First-principles data

compound, space group, method, remark, result
YGaSn₂, P4/mmm, r2SCAN meta-GGA, -, electric field gradient V_zz at Sn 14.3 ×10²¹ V/m²; asymmetry parameter of the electric field gradient at Sn 0.53
Ba₂AgNpSe₅, Cmc2₁, r2SCAN+rVV10, -, E_coh per atom 4.51 eV atom⁻¹; mass density 6.45 g cm⁻³; spin-orbit-corrected formation energy per atom -1.618 eV atom⁻¹
Na₂PmDyTe₄, P2/m, r2SCAN+rVV10, 4f levels left out, distance to the convex hull 2 meV per atom; mass density 5.66 g cm⁻³; spin-orbit-corrected formation energy per atom -1.558 eV atom⁻¹
VNi₆Pd, P4/mmm, r2SCAN meta-GGA, -, elastic shear modulus 84.5 GPa; modulus of elasticity 224 GPa; Poisson's ratio ν 0.33; mass density 9.39 g cm⁻³; B 216 GPa; universal anisotropy index A^U 1.3